Calculated properties

Calculations on Mg$_{2}$TiO$_{4}$ in P4$_{1}$22, tetragonal with r²SCAN+U yield a volume of 11 Å3/atom.